* monoclinic Ba2YV3O11 in P2_1/c: r²SCAN energy above hull 8 meV/atom, cohesive energy 6.27 eV/atom, density 4.48 g/cm³
* rhombohedral ordered Cd0.5Mg0.5S0.5Se0.5 in R3m, +1.5% (0001) biaxial strain: LDA volume 25.0 Å³ per atom
* orthorhombic ordered Hg0.5Zn0.5S in Pmn2_1, sulfur self-interstitial (S_i): r2SCAN with HSE06 band edges transition level above valence band (+2/+1) 0.37 eV, transition level below conduction band (+2/+1) 1.12 eV, transition level above valence band (+1/0) 0.46 eV, transition level below conduction band (+1/0) 1.03 eV
* Ta2AlC MAX phase: r2SCAN+SOC volume 14.2 Å³ per atom
* orthorhombic CsRb2CuO2 in Pnnm: HSE06 calculated band gap 3.05 eV
* triclinic ordered NiPSe1.5S1.5 in P1: r2SCAN+rVV10 energy above hull 5 meV/atom, cohesive energy 3.77 eV/atom, density 4.24 g/cm³
* monoclinic Sr3Mg2Cu4 in C2/m: r²SCAN interband ε2 (0.5 eV) 104, interband ε2 (0.75 eV) 50, interband ε2 (1 eV) 28, interband ε2 (1.25 eV) 17, interband ε2 (1.5 eV) 13, interband ε2 (2 eV) 7.7
* Li2MnCrF6 in P1: HSE06 calculated band gap 3.99 eV